First-principles data

r2SCAN meta-GGA predicts that the 119Sn Mössbauer spectrum of Ba3In2Sn9 in Immm has a mean isomer shift δ with respect to CaSnO₃ or SnO₂ of 2.58 mm/s.
r2SCAN+rVV10 gives Sn-119 Moessbauer spectrometry of strontium tin selenide (Sr₂SnSe₅) in No. 18 a mean isomer shift δ with respect to CaSnO₃ or SnO₂ of 1.60 mm/s.
r2SCAN meta-GGA predicts that Sn-119 Moessbauer spectrometry of Ba₂AgZnSn₂ intermetallic in No. 187 has a mean isomer shift δ with respect to CaSnO₃ or SnO₂ of 1.90 mm/s.
r2SCAN+rVV10 predicts that Sn-119 Moessbauer spectrometry of Sn₆SbSe₃S₂ in No. 12 has a mean isomer shift δ with respect to CaSnO₃ or SnO₂ of 3.44 mm/s.
r2SCAN meta-GGA predicts that Sn-119 Moessbauer spectrometry of Sr₂CuSn₃ intermetallic in No. 69 has a mean isomer shift δ with respect to CaSnO₃ or SnO₂ of 1.89 mm/s.
r2SCAN meta-GGA predicts that Sn-119 Moessbauer spectrometry of YNi₂Sn₃ intermetallic in No. 139 has a mean isomer shift δ with respect to CaSnO₃ or SnO₂ of 1.80 mm/s.
r2SCAN meta-GGA gives Sn-119 Moessbauer spectrometry of Y₂Au₃Sn₂ intermetallic in No. 166 a mean isomer shift δ with respect to CaSnO₃ or SnO₂ of 1.77 mm/s.
r2SCAN meta-GGA gives the 119Sn Mössbauer spectrum of Ni3Sn4 in C2/m a mean isomer shift δ with respect to CaSnO₃ or SnO₂ of 1.92 mm/s.